r²SCAN+rVV10 run on Ag2Br3CdI in P1 finished: Ag 4d electron count per atom (filled states) = 9.9, normalized first moment of the occupied Ag 4d projected density of states about the VBM = -2.29 eV, Cd 4d electron count per atom (filled states) = 10, normalized first moment of the occupied Cd 4d projected density of states about the VBM = -7.98 eV, I 5p electron count per atom (filled states) = 5.5, normalized first moment of the occupied I 5p projected density of states about the VBM = -1.94 eV